BaMg2As2O8 (R-3) by SevenNet-l3i5 (machine-learned potential) -> elastic constant C44 37.40 GPa, Poisson's ratio (Hill average) 0.222, longitudinal speed of sound in a polycrystal 5.116 km/s, transverse speed of sound in a polycrystal 3.059 km/s, elastic Debye temperature 421.5 K
Ga4C3 (R-3m), on the lattice of Al4C3 by SevenNet-0 (machine-learned potential) -> elastic constant C44 46.18 GPa, Poisson's ratio (Hill average) 0.342, longitudinal speed of sound in a polycrystal 6.204 km/s, transverse speed of sound in a polycrystal 3.038 km/s, elastic Debye temperature 447.8 K
Nb2PtAu (P4/mmm) by HSE06 -> elastic constant C44 143.9 GPa, Poisson's ratio (Hill average) 0.303, longitudinal speed of sound in a polycrystal 4.976 km/s, transverse speed of sound in a polycrystal 2.646 km/s, elastic Debye temperature 345.4 K
AgCuSn2 (P4/mmm) by HSE06 -> elastic constant C44 -7.41 GPa
Ta3Si (I-4) by PET-MAD-S 1.6 (machine-learned potential) -> elastic constant C44 76.25 GPa, Poisson's ratio (Hill average) 0.304, longitudinal speed of sound in a polycrystal 4.460 km/s, transverse speed of sound in a polycrystal 2.368 km/s, elastic Debye temperature 307.7 K
Sc2ZrIn (P4/mmm) by PET-OMat-S (machine-learned potential) -> elastic constant C44 64.53 GPa, Poisson's ratio (Hill average) 0.261, longitudinal speed of sound in a polycrystal 4.705 km/s, transverse speed of sound in a polycrystal 2.675 km/s, elastic Debye temperature 310.3 K
Hf5Mo2 (I4/mmm) by SevenNet-l3i5 (machine-learned potential) -> elastic constant C44 21.13 GPa, Poisson's ratio (Hill average) 0.411, longitudinal speed of sound in a polycrystal 3.526 km/s, transverse speed of sound in a polycrystal 1.369 km/s, elastic Debye temperature 168.1 K
Pt5NiPdSi2 (I-4m2) by PET-OMat-S (machine-learned potential) -> elastic constant C44 51.25 GPa, Poisson's ratio (Hill average) 0.368, longitudinal speed of sound in a polycrystal 4.147 km/s, transverse speed of sound in a polycrystal 1.893 km/s, elastic Debye temperature 251.2 K
BaYPd2Ga2 (P-3m1) by PET-MAD-S 1.6 (machine-learned potential) -> elastic constant C44 19.00 GPa, Poisson's ratio (Hill average) 0.348, longitudinal speed of sound in a polycrystal 3.655 km/s, transverse speed of sound in a polycrystal 1.763 km/s, elastic Debye temperature 206.3 K
RuNi8 (I4/mmm) by MACE-MPA-0 (machine-learned potential) -> elastic constant C44 133.8 GPa, Poisson's ratio (Hill average) 0.303, longitudinal speed of sound in a polycrystal 6.099 km/s, transverse speed of sound in a polycrystal 3.245 km/s, elastic Debye temperature 480.7 K
Nb8Au (I4/mmm) by PET-OMAD-S (machine-learned potential) -> elastic constant C44 39.24 GPa, Poisson's ratio (Hill average) 0.390, longitudinal speed of sound in a polycrystal 4.630 km/s, transverse speed of sound in a polycrystal 1.966 km/s, elastic Debye temperature 254.8 K
Ti4C2TeSe (P-6m2) by r2SCAN -> elastic constant C44 121.2 GPa, Poisson's ratio (Hill average) 0.214, longitudinal speed of sound in a polycrystal 7.078 km/s, transverse speed of sound in a polycrystal 4.270 km/s, elastic Debye temperature 579.7 K
VMo4 (R-3m) by PET-OMAD-S (machine-learned potential) -> elastic constant C44 105.3 GPa, Poisson's ratio (Hill average) 0.342, longitudinal speed of sound in a polycrystal 6.080 km/s, transverse speed of sound in a polycrystal 2.979 km/s, elastic Debye temperature 405.3 K
RbCu4Bi3 (P4/mmm) by SevenNet-l3i5 (machine-learned potential) -> elastic constant C44 13.82 GPa, Poisson's ratio (Hill average) 0.347
Hf2C (P-3m1) by HSE06 -> elastic constant C44 6.72 GPa
TaGe (Fm-3m) by PBEsol -> elastic constant C44 27.95 GPa, Poisson's ratio (Hill average) 0.326, longitudinal speed of sound in a polycrystal 4.603 km/s, transverse speed of sound in a polycrystal 2.339 km/s, elastic Debye temperature 300.3 K